{"formula": "monoclinic MnLaSrSbO6", "sg": "Pc", "xc": "r2SCAN+U", "total magnetic moment per formula unit [μB]": 0.00}
{"formula": "orthorhombic VIrPdS4", "sg": "Imma", "xc": "DFT-r2SCAN", "total magnetic moment per formula unit [μB]": 1.70}
{"formula": "rhombohedral Fe7Co3LiGeO16", "sg": "R3m", "xc": "r2SCAN+U", "remark": "the magnetic order is undecided", "total magnetic moment per formula unit [μB]": 32.00}
{"formula": "antifluorite Cu2Te", "xc": "r2SCAN+rVV10", "total magnetic moment per formula unit [μB]": 0.00}
{"formula": "monoclinic Mn3NaO6", "sg": "C2/m", "xc": "TASK", "total magnetic moment per formula unit [μB]": 10.0}
{"formula": "tetragonal AlFeLa2O6", "sg": "P4/mmm", "xc": "DFT-PBEsol", "remark": "another spin order may be lower", "total magnetic moment per formula unit [μB]": 2.31}
{"formula": "CsAuO2", "sg": "Im-3m", "xc": "DFT-r2SCAN", "total magnetic moment per formula unit [μB]": 0.00}
{"formula": "monoclinic AlCsTe2", "sg": "C2/c", "xc": "DFT-r2SCAN", "total magnetic moment per formula unit [μB]": 0.00}